formula  symmetry  theory  result
monoclinic Mg₃Zn₂CdS₃Se₃  Cm, monoclinic  DFT (PBEsol)  cell volume V (Z = 2) 561.2 Å³; volume per atom 23.38 Å³
cubic ScRu₂In  Fm3̄m, cubic  r2SCAN meta-GGA  cell volume V (Z = 4) 262.6 Å³
tetragonal Hg₂GeTe₄  I4̄, tetragonal  r2SCAN+rVV10  cell volume V (Z = 2) 455.8 Å³
tetragonal Fe₃Co₄Ga  P4/mmm, tetragonal  r2SCAN meta-GGA  cell volume V 91.76 Å³; number of formula units Z 1; volume per atom 11.47 Å³
monoclinic Li₂PtP₂  P2₁/c, monoclinic  r2SCAN meta-GGA  cell volume V 150.3 Å³; number of atoms in the cell 10; volume per atom 15.03 Å³
rock-salt titanium carbide  Fm3̄m, cubic  DFT (PBEsol)  cell volume V (Z = 4) 79.21 Å³
hexagonal Cs₂NaRhF₆  P6₃mc, hexagonal  r2SCAN+rVV10  cell volume V 337.0 Å³; number of atoms in the cell 20; volume per atom 16.85 Å³
monoclinic Hf₂RuAu₆  C2/m, monoclinic  r2SCAN meta-GGA  cell volume V (Z = 2) 315.1 Å³
trigonal SnBr₂ (tin(II) bromide)  P3̄m1, trigonal  DFT-LDA  cell volume V 94.12 Å³; number of formula units Z 1; volume per atom 31.37 Å³
orthorhombic TiGa₂Sn₂  Amm2, orthorhombic  r2SCAN meta-GGA  cell volume V (150 atoms) 3220 Å³; volume per atom 21.47 Å³
cubic Pa₃Co₃Sb₄  I4̄3d, cubic  r2SCAN+rVV10  cell volume V 800.0 Å³; number of atoms in the cell 40; volume per atom 20.00 Å³
Y2InSi2  P4/mbm  revTPSS  cell volume V (Z = 2) 212.0 Å³; volume per atom 21.20 Å³
monoclinic AgBiSeS  Cc, monoclinic  r2SCAN+D4  cell volume V 382.2 Å³; number of atoms in the cell 16
orthorhombic CsPtWO₆  Imma, orthorhombic  r2SCAN meta-GGA  cell volume V 536.8 Å³; number of formula units Z 4; volume per atom 14.91 Å³
tetragonal Al₄SnSiSe₂  I4̄, tetragonal  r2SCAN+D3(BJ)  cell volume V 396.3 Å³; number of formula units Z 2
monoclinic NiCu₄Al₅  C2/m, monoclinic  DFT (PBE)  cell volume V (Z = 2) 277.3 Å³
monoclinic CuAlSeS  Cc, monoclinic  r2SCAN meta-GGA  cell volume V 318.2 Å³; number of atoms in the cell 16
monoclinic SrMn(CO₃)₂  P2₁, monoclinic  r2SCAN+U  cell volume V (Z = 2) 240.0 Å³
trigonal VReS₃Se  P3m1, trigonal  PBE+D3(BJ)  cell volume V 103.9 Å³; number of formula units Z 1
tetragonal HfCo₂B₂  I4/mmm, tetragonal  DFT-LDA  cell volume V 96.58 Å³; number of atoms in the cell 10; volume per atom 9.658 Å³
orthorhombic SrScInO₄  Cmc2₁, orthorhombic  SevenNet-l3i5 (machine-learned potential)  cell volume V (28 atoms) 376.5 Å³
ZrTa2NbB4  Pmm2  TPSS  cell volume V 94.11 Å³; number of formula units Z 1
trigonal AuNiBi₂  P3̄m1, trigonal  DFT (PBEsol)  cell volume V 87.69 Å³; number of atoms in the cell 4
1T-cobalt ditelluride  -  DFT-LDA  cell volume V (3 atoms) 63.67 Å³; volume per atom 21.22 Å³
tetragonal Ti₃Ru  P4/mmm, tetragonal  MACE-MPA-0 (machine-learned potential)  cell volume V (Z = 1) 63.28 Å³; volume per atom 15.82 Å³
tetragonal TaZr₂  I4/mmm, tetragonal  MACE-MPA-0 (machine-learned potential)  cell volume V 132.0 Å³; number of atoms in the cell 6
monoclinic Rb₂CaSnBr₆  P2₁/c, monoclinic  r2SCAN+rVV10  cell volume V (Z = 2) 699.4 Å³
TiO2  P3121  rigid-ion Morse (force field)  cell volume V (Z = 3) 172.7 Å³
trigonal InGaAlSb₃  P3m1, trigonal  AM05  cell volume V (Z = 1) 186.3 Å³; volume per atom 31.04 Å³
tetragonal Mg₂ScTiIr₂Zn₂  P4̄m2, tetragonal  SevenNet-0 (machine-learned potential)  cell volume V 130.0 Å³; number of atoms in the cell 8
cubic Co₃S₄ (tricobalt tetrasulfide)  Fd3̄m, cubic  DFT-LDA  cell volume V (56 atoms) 751.3 Å³
NiGe2  Cmce  DFT (PBEsol)  cell volume V 352.6 Å³; number of atoms in the cell 24; volume per atom 14.69 Å³